DFT results

1. ZnFeZr4 in P4/mcc: r²SCAN log moment slope with log volume 2.57, hydrostatic bulk modulus 99.3 GPa